Simulation summary

- WHf2MoS5Se3 (Pm): optB88-vdW unit cell volume 254.0 Å³, number of atoms in the cell 12
- Ba3Pb2O7 (I4/mmm): r2SCAN meta-GGA conventional cell volume (Z = 2) 409.5 Å³
- Ta2Se (P4/nmm): vdW-DF volume of the conventional unit cell 124.8 Å³, number of formula units Z 2, volume per atom 20.80 Å³
- Ti2As (I4/mmm): DFT (PBEsol) volume of the unit cell 185.9 Å³, number of formula units Z 4
- elpasolite Rb2NaLuF6: DFT (PBE) unit cell volume (40 atoms) 716.4 Å³
- SrVAsO6 (P312): PET-OMat-S (machine-learned potential) cell volume (Z = 1) 118.9 Å³, volume per atom 13.21 Å³
- MgTi4Pd4Al (P4/mmm): r2SCAN meta-GGA unit cell volume 155.5 Å³, number of formula units Z 1
- KAg4As2 (R-3m): r²SCAN+rVV10 unit cell volume (hexagonal axes, 21 atoms) 457.0 Å³
- InSb (Pmmn): DFT (PBE) unit cell volume (Z = 2) 114.2 Å³
- NiAs-type AlP: LAK unit cell volume (Z = 2) 63.71 Å³
- Nb2WTiC4 (P3m1): DFT-LDA unit cell volume (Z = 1) 85.58 Å³
- MgZnSn2O6 (R3): r2SCAN meta-GGA unit cell volume (hexagonal axes) 336.5 Å³, number of atoms in the cell 30, volume per atom 11.22 Å³
- FeRhSb4 (P2/m): r2SCAN meta-GGA unit cell volume (6 atoms) 132.1 Å³
- Hf2Fe3Zn (P63/mmc): r2SCAN meta-GGA volume of the conventional unit cell (12 atoms) 175.9 Å³, volume per atom 14.66 Å³
- MoSSe (P-6m2): DFT-LDA cell volume 108.4 Å³, number of atoms in the cell 6, volume per atom 18.07 Å³
- CS2 (Pbcn): PET-OMat-S+D3(BJ) (machine-learned potential) unit cell volume 313.3 Å³, number of atoms in the cell 12
- cubic BaNbO3: vdW-DF-cx unit cell volume 69.28 Å³, number of atoms in the cell 5, volume per atom 13.86 Å³
- Cu2GaInO4 (P-3m1): r2SCAN meta-GGA cell volume V 98.12 Å³, number of atoms in the cell 8, volume per atom 12.27 Å³
- MgAl2SnN4 (Pmn21): r2SCAN meta-GGA unit cell volume 192.3 Å³, number of formula units Z 2
- AcSnGe (Cmcm): DFT-LDA cell volume V (Z = 4) 337.2 Å³
- AgAlSiTe4 (I-4): MACE-MPA-0 (machine-learned potential) volume of the conventional unit cell (Z = 2) 448.8 Å³
- bcc Rb: PBE0 unit-cell volume (2 atoms) 188.5 Å³
- BaLa2Co (R3m): MACE-MPA-0 (machine-learned potential) volume of the conventional unit cell (hexagonal axes) 445.2 Å³, number of formula units Z 3
- rocksalt RbF: r2SCAN meta-GGA unit cell volume 179.0 Å³, number of atoms in the cell 8
- Ga2S2Se (Cc): HSE06 hybrid DFT volume of the unit cell (20 atoms) 470.6 Å³
- V6IrSi (P-4m2): r2SCAN meta-GGA volume of the unit cell 209.9 Å³, number of atoms in the cell 16
- CuAlSiSe4 (I-4): OFR2 unit-cell volume 317.5 Å³, number of atoms in the cell 14
- Mg3Pt4Ag2Ga2Bi (I4/mmm): r2SCAN meta-GGA cell volume V (Z = 4) 827.5 Å³
- La5CoSi4 (P-1): r2SCAN meta-GGA unit cell volume (20 atoms) 513.4 Å³
- TiVMoSi6 (P2): r2SCAN meta-GGA unit cell volume 119.5 Å³, number of atoms in the cell 9
- AcPtP (P63/mmc): r2SCAN meta-GGA volume of the conventional unit cell (Z = 2) 136.9 Å³
- Hf6MnIr5 (Immm): r2SCAN meta-GGA conventional cell volume 413.0 Å³, number of formula units Z 2